Within PBEsol, Mg5Zn2Se3Te4 (R3m) is found to have a unit cell volume (hexagonal axes) of 1205 Å³ and a number of formula units Z of 3.
Within r²SCAN, KMgLaH6 (P3m1) is found to have a unit cell volume of 105.3 Å³ and a number of atoms in the cell of 9.
Within r²SCAN, chalcopyrite AgAlSe2 (I-42d) is found to have a unit cell volume (Z = 4) of 393.8 Å³.
Within r²SCAN, Mg7Pt23Au4 (Cmmm) is found to have a unit cell volume (68 atoms) of 1051 Å³.
ScZn8In7P8S8 (P1) was studied in HSE06, where its unit cell volume (32 atoms) equals 739.2 Å³.
Within PBEsol, Rb4Zn2PbSn (Amm2) is found to have a unit cell volume of 616.0 Å³, a number of formula units Z of 2 and a volume per atom of 38.50 Å³.
BaMnSTe (Pmm2) was studied in PBE, where its unit cell volume (8 atoms) equals 242.9 Å³ and its volume per atom equals 30.36 Å³.
Within PBEsol, Mn2O3 (R-3c) is found to have a unit cell volume (hexagonal axes, Z = 6) of 269.3 Å³.